Simulation summary

* Hf₄Ta₄SiGe₃ (Amm2): r2SCAN unit cell volume 434.4 Å³, number of formula units Z 2
* LuScRuAu (P4/nmm): PBEsol unit cell volume (Z = 2) 147.1 Å³
* MgSiO₃ (C2/m): rigid-ion Morse (force field) volume of the conventional unit cell 203.1 Å³, number of atoms in the cell 20, volume per atom 10.15 Å³
* La₂BiS (R-3m): r2SCAN volume of the conventional unit cell (hexagonal axes, 12 atoms) 371.3 Å³
* ReAl₅ (Amm2): r2SCAN unit cell volume 177.0 Å³, number of formula units Z 2
* RuCo₂NiSi₈ (Cm): PBEsol unit-cell volume (Z = 2) 315.7 Å³, volume per atom 13.15 Å³
* SrIBr (P4/nmm): PBE unit cell volume 234.9 Å³, number of atoms in the cell 6, volume per atom 39.15 Å³
* SnSi₂ (I4₁/amd): PET-MAD-S 1.6 (machine-learned potential) unit cell volume (Z = 4) 295.4 Å³
* Al₃P₂Sb (Imm2): LDA unit cell volume (Z = 2) 269.6 Å³, volume per atom 22.46 Å³
* CoNiAl₂ (P4/mmm): PBEsol unit cell volume (4 atoms) 45.99 Å³
* Mn2Pt3 (I4/mmm): OFR2 (remark: not the ground state) volume of the unit cell 146.6 Å³, number of atoms in the cell 10
* BaCd₄La (F-43m): PBEsol volume of the conventional unit cell 640.4 Å³, number of atoms in the cell 24, volume per atom 26.68 Å³
* ZrTiMoPd (F-43m): PET-MAD-S 1.6 (machine-learned potential) unit cell volume (16 atoms) 271.2 Å³
* Li₂CdMnF₆ (R3): r2SCAN+U cell volume (hexagonal axes) 339.3 Å³, number of formula units Z 3
* KAlSeS (C2): PBEsol+D3(BJ) volume of the unit cell 411.0 Å³, number of atoms in the cell 16
* Bi(BF4)F2 (P21): r2SCAN+rVV10 volume of the conventional unit cell 201.4 Å³, number of formula units Z 2
* Ca₂PI (R-3m): r2SCAN volume of the unit cell (hexagonal axes, 12 atoms) 358.1 Å³
* BiSb₃Se₃Te₃ (Cm): SevenNet-l3i5+D3(BJ) (machine-learned potential) cell volume (Z = 2) 591.7 Å³, volume per atom 29.58 Å³
* Cu₂FeBr₆ (C2/c): r2SCAN+U+rVV10 volume of the unit cell (Z = 4) 1002 Å³, volume per atom 27.84 Å³
* Ag₃Au₅Al₆ (Amm2): PBEsol volume of the unit cell (28 atoms) 453.4 Å³
* CaPtO₃ (Cmcm): r2SCAN unit-cell volume 228.4 Å³, number of formula units Z 4, volume per atom 11.42 Å³
* Al4AsSb3 (P-43m): PET-OMAD-S+D3(BJ) (machine-learned potential) unit cell volume (8 atoms) 213.0 Å³
* SbSe₃ (C2): r2SCAN+rVV10 volume of the unit cell 418.9 Å³, number of formula units Z 4, volume per atom 26.18 Å³
* Ca₃Zn₆As₃Bi₂P (P31m): PET-OMat-S (machine-learned potential) unit cell volume (15 atoms) 349.2 Å³, volume per atom 23.28 Å³